Ta2NiAl3 (P63/mmc) by PET-OMat-S (machine-learned potential) → unit cell volume (12 atoms) 177.3 Å³, volume per atom 14.78 Å³
Bi₂Au₆In₃Sb (Cm, No. 8) by r²SCAN → conventional cell volume 576.9 Å³, number of atoms in the cell 24
BSb (F-43m) by AM05 → conventional cell volume (8 atoms) 142.2 Å³
Zn₃Cd₂S₃Se₂ (Imm2, No. 44) by optB88-vdW → volume of the unit cell 472.0 Å³, number of formula units Z 2, volume per atom 23.60 Å³
BaCd18Zn17Se36 (I-42m) by r²SCANh → volume of the conventional unit cell 3754 Å³, number of formula units Z 2
NiPS (P21/c) by r²SCAN → volume of the unit cell 185.9 Å³, number of formula units Z 4
GaPO₄ (I4̄, No. 82) by SevenNet-0+D3(BJ) (machine-learned potential) → unit-cell volume (12 atoms) 177.8 Å³
InBiSb₂Se₆ (Imm2, No. 44) by WC → unit-cell volume (Z = 2) 525.8 Å³
Ru₂EuGe₂ (Fddd, No. 70) by r²SCAN → conventional cell volume 795.6 Å³, number of atoms in the cell 40, volume per atom 19.89 Å³
IrSe₂ (P4₂/mnm, No. 136) by PBE → cell volume 127.7 Å³, number of formula units Z 2
In₂NiGeO₆ (C222₁, No. 20) by r²SCAN+U → cell volume V (Z = 8) 962.4 Å³
La2TcFeSi2 (P-4m2) by r²SCAN+rVV10 → volume of the unit cell 125.4 Å³, number of formula units Z 1, volume per atom 20.90 Å³
AlIn₃N₂P₂ (Amm2, No. 38) by HSE06 → conventional cell volume 298.4 Å³, number of formula units Z 2
AgZrSi (I4/mmm, No. 139) by r²SCAN → volume of the conventional unit cell 213.1 Å³, number of atoms in the cell 12
alpha-Ga2O3 (R-3c) by PBE+D3(BJ) → cell volume (hexagonal axes, Z = 6) 303.2 Å³
AlGaCu₂Se₄ (I4̄, No. 82) by PBEsol → conventional cell volume (16 atoms) 342.9 Å³, volume per atom 21.43 Å³
ZnTa₂Ge (Pmmm, No. 47) by PET-OMat-S (machine-learned potential) → unit cell volume (Z = 1) 65.89 Å³
Cu2NbO3 (Pca21) by r²SCAN → conventional cell volume (72 atoms) 835.2 Å³
GaAu₃Mn₅ (C2, No. 5) by r²SCAN → unit cell volume (Z = 4) 568.1 Å³
B-Ta₂O₅ by MACE-MPA-0 (machine-learned potential) → conventional cell volume (Z = 4) 346.3 Å³
Sn₄NiAuPd₄ (Pm, No. 6) by HSE06 → unit cell volume 185.8 Å³, number of formula units Z 1
Ra3SrSe4 (Cmmm) by r²SCAN → conventional cell volume (Z = 2) 605.2 Å³
In₄N₃Sb (R3m, No. 160) by PET-OMat-S (machine-learned potential) → volume of the conventional unit cell (hexagonal axes) 477.8 Å³, number of atoms in the cell 24
LaNaO₂ (R3̄m, No. 166) by LDA → volume of the unit cell (hexagonal axes) 183.9 Å³, number of atoms in the cell 12